Computed values

rhombohedral Bi2Ga12O27Sr6 in No. 146 by r2SCAN → conduction-band effective mass 1.40 mₑ
tetragonal AlGa2NP2 in No. 119 by mBJ → conduction-band effective mass 0.27 mₑ